Computed values

## BiAl(BO3)2 (space group R-3)
HSE06 with spin-orbit coupling where it matters, over all directions results
electron band mass: 4.08 m₀

## Cs2Na3Br5 (space group C2/m), on the lattice of Rb2Na3Br5
SCAN results
electron band mass: 0.36 m₀

## La6Ge2RuS14 (space group P3)
r2SCAN meta-GGA results
electron band mass: 1.50 m₀

## Ca3YNP2 (space group Immm), +0.75% uniaxial strain along [001]
DFT (PBEsol) results
electron band mass: 0.24 m₀

## Be(H2PO2)2 (space group P41212)
r2SCAN+rVV10 results
electron band mass: 3.80 m₀

## Mg6NPAs2 (space group Fm-3m)
DFT (PBEsol) results
electron band mass: 0.06 m₀

## Cs3KRb2Te6 (space group Imm2)
DFT (PBEsol) results
electron band mass: 0.31 m₀

## WO3 (space group P212121)
r2SCAN meta-GGA results
electron band mass: 0.71 m₀
lab value: WO3 (P21/c): electron mass 0.9 m_e (298 K, approximate value)

## ScGaAl2N4 (space group P2/m)
mBJ results
electron band mass: 0.61 m₀

## Rb3Sr2CaCl9 (space group P-3m1)
r2SCAN+rVV10 results
electron band mass: 0.45 m₀

## Ba4SrSn5O15 (space group P4/mmm)
r2SCAN meta-GGA results
electron band mass: 0.21 m₀

## AuSbO4 (space group I-4)
HSEsol results
electron band mass: 0.48 m₀

## CsSnCl3 (space group I4/mcm)
DFT (PBEsol) results
electron band mass: 0.17 m₀

## KTaI6 (space group C2/m)
r2SCAN+D3(BJ) results
electron band mass: 0.81 m₀

## RbIBr (space group Cm), on the lattice of CsIBr
HSE06 hybrid DFT results
remark: doubtful
electron band mass: 0.46 m₀

## SrHgNpBr6 (space group P312)
r2SCAN+rVV10 results
electron band mass: 13.00 m₀

## Cs2YScTe4 (space group P-3m1)
vdW-DF3-opt2 results
electron band mass: 0.61 m₀

## Rb2HoYO4 (space group P-3m1)
r2SCAN meta-GGA results
electron band mass: 0.63 m₀

## ScIn2AuO6 (space group P-1)
r2SCAN+D3(BJ) results
electron band mass: 1.06 m₀

## K2PtI6 (space group P4/mnc)
r2SCAN+rVV10 results
electron band mass: 0.74 m₀

## Nd3RuO7 (space group Amm2)
r2SCAN meta-GGA results
electron band mass: 2.40 m₀

## Cd3Te2Se (space group Cc)
r2SCAN+rVV10 results
electron band mass: 0.10 m₀

## NaClO3 (space group P213)
r2SCAN meta-GGA results
electron band mass: 8.40 m₀

## Li7TaO6 (space group R3), +1% biaxial strain in the (10-10) plane, other dimensions held
HSE06 hybrid DFT results
remark: doubtful
electron band mass: 2.41 m₀

## Bi4Sb2Se3 (space group P-3m1)
PBEsol+D3(BJ) results
electron band mass: 0.06 m₀

## KSr2ScCl8 (space group P2/m)
r2SCAN+rVV10 results
electron band mass: 19.00 m₀

## CdAu2I4 (space group I-4)
r2SCAN+rVV10 results
electron band mass: 0.20 m₀

## LiFeV(P2O7)2 (space group P1)
r2SCAN+U results
electron band mass: 5.20 m₀

## C10H10Fe (space group P21/c), at 1 GPa
rVV10 results
remark: doubtful
electron band mass: 4.54 m₀

## beta-Si3N4 (space group P63/m), -2.4% uniaxial strain along [0001], other dimensions held
r2SCAN+rVV10 results
electron band mass: 0.67 m₀
lab value: Si3N4 (amorphous): electron mass 0.5 m_e (film, approximate value)

## SrPbTe2 (space group P4/mmm)
r2SCAN+rVV10 results
electron band mass: 0.18 m₀

## Na3Ce2NpN6 (space group C2/m)
r2SCAN meta-GGA results
electron band mass: 27.00 m₀